DFT results

Crystal  Space group  Functional  Result
cubic InB$_3$N$_4$  No. 215  vdW-DF-cx  unit-cell volume (8 atoms) 64.94 Å³
orthorhombic VTl$_3$O$_4$  No. 44  r²SCAN+rVV10  unit-cell volume (16 atoms) 302.7 Å³; volume per atom 18.92 Å³